Within r2SCAN+rVV10 with HSE06 band edges, an Al-for-Zn substitution in ZnSnSbAs [Cc] is found to have an ε(+1/0) − E_v of 0.51 eV and an E_c − ε(+1/0) of 0.00 eV. Within DFT-HSE06, a vacancy on the Nb sublattice in Li₄Ta₃NbO₁₂ [R3] is found to have an ε(0/-5) − E_v of 2.20 eV and an E_c − ε(0/-5) of 2.98 eV.